First-principles data

Q: What does r2SCAN give for MnRh2Zn in P4/mmm?
A: The cell volume (4 atoms) is 54.16 Å³ and the volume per atom is 13.54 Å³.

Q: What does r2SCAN give for LiLa₂RuO₆ in R3̄, no. 148?
A: The unit cell volume (hexagonal axes) is 362.1 Å³, the number of formula units Z is 3 and the volume per atom is 12.07 Å³.

Task: estimate the r2SCAN result for D022 TaNi₃ in I4/mmm, no. 139.
Answer: unit-cell volume (Z = 2) 96.04 Å³

Q: What does r2SCAN give for ScZrRuIr in F4̄3m, no. 216?
A: The unit cell volume (16 atoms) is 271.8 Å³.

Q: What does r2SCAN give for KAs₄O₆Br in P6/mmm, no. 191?
A: The unit cell volume (Z = 1) is 216.9 Å³ and the volume per atom is 18.07 Å³.

Task: estimate the SevenNet-l3i5 (machine-learned potential) result for PbCd₂S₃ in Cc, no. 9.
Answer: conventional cell volume (Z = 4) 694.6 Å³

Task: estimate the PET-OMAD-S (machine-learned potential) result for SnSiGe₂ in P3m1, no. 156.
Answer: volume of the unit cell 98.89 Å³ and number of formula units Z 1

Task: estimate the r2SCAN result for Mn₂FeN₃ in P3̄m1, no. 164.
Answer: conventional cell volume 126.8 Å³ and number of formula units Z 2

Task: estimate the PET-OMat-S (machine-learned potential) result for Ni₇Si in Fm3̄m, no. 225.
Answer: cell volume V (Z = 4) 342.9 Å³

Q: What does PBEsol give for InAlSbAs in P3m1, no. 156?
A: The unit cell volume is 342.0 Å³, the number of formula units Z is 3 and the volume per atom is 28.50 Å³.

Task: estimate the r²SCAN+D4 result for Cu2NiSn in Fm-3m.
Answer: volume of the conventional unit cell (Z = 4) 213.3 Å³

Q: What does r2SCAN give for Ti₃Ag₂Ge₃ in P1, no. 1?
A: The volume of the conventional unit cell is 1344 Å³, the number of atoms in the cell is 80 and the volume per atom is 16.80 Å³.

Task: estimate the r2SCAN result for PbCu₃Ni₄V₁₆O₄₈ in C2, no. 5.
Answer: unit cell volume 1917 Å³, number of formula units Z 2 and volume per atom 13.31 Å³

Task: estimate the SevenNet-0 (machine-learned potential) result for hexagonal Pd₂Si (remark: doubtful: it relaxed to a cell whose proportions differ from the given one's by over 8%).
Answer: volume of the unit cell 131.5 Å³, number of formula units Z 3 and volume per atom 14.61 Å³

Task: estimate the r²SCAN+rVV10 result for GeSeSO8 in Cm.
Answer: conventional cell volume 284.0 Å³ and number of atoms in the cell 22

Q: What does vdW-DF3-opt2 give for Ba₂GeAl in R3m, no. 160?
A: The unit-cell volume (hexagonal axes, 12 atoms) is 447.2 Å³.

Q: What does r2SCAN give for Li₂CaGeO₄ in I4̄2m, no. 121?
A: The volume of the conventional unit cell is 172.8 Å³ and the number of formula units Z is 2.

Q: What does PET-OMat-S (machine-learned potential) give for WP in Fm-3m?
A: The unit cell volume (Z = 4) is 123.4 Å³.

Task: estimate the PBE result for TaNb₂C₃ in Immm, no. 71.
Answer: volume of the unit cell 135.1 Å³ and number of formula units Z 2

Q: What does r²SCAN+rVV10 give for ordered HgSe₀.₈₇₅S₀.₁₂₅ in F4̄3m, no. 216?
A: The cell volume V (64 atoms) is 1828 Å³.

Task: estimate the r²SCAN+rVV10 result for BaSrCdSbP in Cmc2₁, no. 36.
Answer: volume of the unit cell (20 atoms) 633.8 Å³

Q: What does HSE06 give for Sc3CuAu in P2/m?
A: The volume of the conventional unit cell is 210.7 Å³ and the number of atoms in the cell is 10.

Q: What does r²SCAN+U give for Pu₂Cl₃F in C2/m, no. 12?
A: The unit cell volume (24 atoms) is 620.4 Å³.

Task: estimate the r2SCAN result for K₂SnAs₂S₆ in P3̄, no. 147.
Answer: unit cell volume 284.7 Å³ and number of atoms in the cell 11